Computed values

SOGGA run on HfTaTi2Se8 (C2/m), sheet, 1 layer (remark: doubtful: it includes the strain energy of another functional's geometry) finished: energy of formation = -1.04 eV/atom
DFT-r2SCAN run on cubic Ce3CoSn (Pm-3m, #221) (remark: doubtful) finished: energy of formation = -0.37 eV/atom
r2SCAN+U run on tetragonal Ca3Cu2O4F2 (I4/mmm, #139) finished: energy of formation = -2.59 eV/atom
DFT-r2SCAN run on cubic CuSn2 (Fm-3m, #225) finished: energy of formation = 0.09 eV/atom
DFT-r2SCAN run on tetragonal CoNi6Rh (P4/mmm, #123) finished: energy of formation = 0.01 eV/atom
r2SCAN+rVV10 run on monoclinic RbPb3Cl7 (C2/m, #12) finished: energy of formation = -1.57 eV/atom
DFT (LDA) run on orthorhombic In3Ga3P4As2 (C222, #21), 1:1 superlattice (remark: doubtful: it includes the strain energy of another functional's geometry) finished: energy of formation = -0.27 eV/atom
DFT-r2SCAN run on tetragonal Na2NpGeO6 (P42/m, #84) finished: energy of formation = -2.45 eV/atom
r2SCAN+rVV10 run on Zn2OSe (P41212) finished: energy of formation = -1.12 eV/atom
DFT-r2SCAN run on orthorhombic Ca3CdO4 (Cmmm, #65) finished: energy of formation = -2.74 eV/atom
r2SCAN+rVV10 run on Cs2RhBr6 (Fm-3m) finished: energy of formation = -1.20 eV/atom
r2SCAN+D3(BJ)-ATM run on cubic Sr6GeO8 (Fm-3m, #225) (remark: doubtful: it includes the strain energy of another functional's geometry) finished: energy of formation = -2.78 eV/atom
r2SCAN+U run on ErCrO3 (Pnma) finished: energy of formation = -3.27 eV/atom
SCAN run on monoclinic Ba2Ag2S2Se (C2/m, #12) (remark: doubtful: it includes the strain energy of another functional's geometry) finished: energy of formation = -1.39 eV/atom
DFT-HSE06 run on MgZr2Mo (P4/mmm) (remark: doubtful: it includes the strain energy of another functional's geometry) finished: energy of formation = -0.01 eV/atom
RPA@r2SCAN run on MgSc2HfO6 (R3) finished: energy of formation = -3.63 eV/atom
DFT-r2SCAN run on ScTi14Re5OsB18 (Amm2) finished: energy of formation = -0.92 eV/atom
r2SCAN+rVV10 run on PtTe0.48Se1.52 (P-3m1, #164), configurationally random alloy finished: energy of formation = -0.42 eV/atom
r2SCAN+U run on Fe2OF3 (Amm2) finished: energy of formation = -2.30 eV/atom
DFT-r2SCAN run on monoclinic Ti2PdCu3 (C2/c, #15) finished: energy of formation = -0.21 eV/atom
PET-MAD-S 1.6 (machine-learned potential) run on Hg4Mg2SeTe5 (Cm) finished: energy of formation = -0.53 eV/atom
DFT-r2SCAN run on KNaSeO4 (I-4) finished: energy of formation = -1.47 eV/atom
DFT-r2SCAN run on tetragonal CaMg4Rh2 (P42/mnm, #136) finished: energy of formation = -0.32 eV/atom
DFT-r2SCAN run on monoclinic Nb6C2ON3 (Cm, #8) finished: energy of formation = -1.19 eV/atom
DFT-PBEsol run on KB3S5 (P1) finished: energy of formation = -0.65 eV/atom
DFT (LDA) run on tetragonal Ti2Ge (I4/mcm, #140) finished: energy of formation = -0.64 eV/atom
DFT-r2SCAN run on Rh3Ir2Pt3 (Immm) finished: energy of formation = 0.00 eV/atom
DFT-r2SCAN run on MgMo3S4 (P-1) finished: energy of formation = -0.98 eV/atom
DFT-HSE06 run on monoclinic Mn3NbO8 (C2/m, #12) finished: energy of formation = -1.97 eV/atom
r2SCAN+rVV10 run on LaAgMgSe3 (C2/m) finished: energy of formation = -1.45 eV/atom
PET-OMat-S (machine-learned potential) run on tetragonal MgNa2SnS4 (I-4, #82) (remark: doubtful: it relaxed to a cell whose proportions differ from the given one's by over 8%) finished: energy of formation = -1.00 eV/atom
r2SCAN+rVV10 run on rhombohedral KLaTe2 (R-3m, #166) finished: energy of formation = -1.75 eV/atom